Calculated properties

compound	symmetry	method	remark	result
Au	No. 225	PET-OMAD-S (machine-learned potential)	-	unit cell volume (4 atoms) 67.75 Å³
Te	No. 221	r2SCAN+D3(BJ)	-	unit cell volume 31.64 Å³; number of atoms in the cell 1
CsKLiAlH6	F-43m	AM05	-	unit cell volume (Z = 4) 535.2 Å³
CuHf6N4	Cmcm	r2SCAN	-	unit cell volume (Z = 4) 591.8 Å³
Na4Co2Ge3O10	C2/m	r2SCAN+U	-	unit cell volume (38 atoms) 406.6 Å³
Cs₁₀AsPS₈Cl₄	No. 44	HSEsol	-	unit cell volume 1840 Å³; number of atoms in the cell 48
Be₂BaN₂	No. 140	PBEsol	-	unit cell volume (20 atoms) 263.1 Å³; volume per atom 13.16 Å³
LiZnN	F-43m	HSE06	-	unit cell volume (12 atoms) 115.4 Å³
AlGa₂MgCa	No. 119	r2SCAN+rVV10	-	unit cell volume 206.6 Å³; number of formula units Z 2
WTiInN₂	No. 12	r2SCAN	-	unit cell volume 1594 Å³; number of atoms in the cell 120
Fe₂Sr₂O₅	No. 69	HSE06	-	unit cell volume (Z = 8) 980.6 Å³
TiAl₂MnO₆	No. 146	PBEsol	not the ground state	unit cell volume (hexagonal axes) 283.2 Å³; number of atoms in the cell 30; volume per atom 9.441 Å³
InWCa₃As₅	No. 6	r2SCAN	-	unit cell volume 1523 Å³; number of formula units Z 6
AgMo₅	No. 10	EAM (force field)	-	unit cell volume (Z = 1) 96.78 Å³; volume per atom 16.13 Å³
PdBr₂F	No. 71	optB86b-vdW	-	unit cell volume (8 atoms) 173.7 Å³
CdMgSn₂Pb₂S₆	No. 5	PBEsol	-	unit cell volume (24 atoms) 546.2 Å³
Ni₄PtPdB₂	No. 38	r2SCAN	-	unit cell volume 165.4 Å³; number of formula units Z 2
Lu₄P₃Bi	No. 221	vdW-DF2	-	unit cell volume (8 atoms) 201.8 Å³
Ca₃S₂Se	No. 71	r2SCAN	-	unit cell volume 290.4 Å³; number of atoms in the cell 12
HfTiCN	No. 160	PBE	-	unit cell volume (hexagonal axes) 132.7 Å³; number of formula units Z 3
Si₂GeC	No. 8	r2SCAN	-	unit cell volume 254.4 Å³; number of atoms in the cell 16
Si₄B₂O₉F₄	No. 1	PBE	-	unit cell volume (Z = 1) 526.3 Å³
Fe2Cr3O12	P-1	r2SCAN+U	-	unit cell volume 457.3 Å³; number of formula units Z 2
RaS₂	No. 15	HISS	-	unit cell volume (12 atoms) 380.9 Å³
Pb6C5Ge	P3m1	rev-vdW-DF2	-	unit cell volume 250.7 Å³; number of atoms in the cell 12
Heusler ZrCu2Al	Fm-3m	r2SCAN	-	unit cell volume 238.7 Å³; number of formula units Z 4
Al₆Ni₄NbTa	No. 139	r2SCAN	-	unit cell volume 319.4 Å³; number of formula units Z 2; volume per atom 13.31 Å³
Pt₂Sc₂Ge₃	No. 63	PBEsol	-	unit cell volume (28 atoms) 485.8 Å³
Ti₃Ca₂O₈	No. 10	r2SCAN	-	unit cell volume (Z = 1) 168.7 Å³; volume per atom 12.98 Å³
Pd₄S₃O	No. 121	PBEsol	-	unit cell volume 265.4 Å³; number of formula units Z 2
ZrSiO₄	No. 3	PBEsol	-	unit cell volume 302.1 Å³; number of atoms in the cell 18
Sr	Im-3m	PET-OMAD-S (machine-learned potential)	-	unit cell volume (2 atoms) 102.1 Å³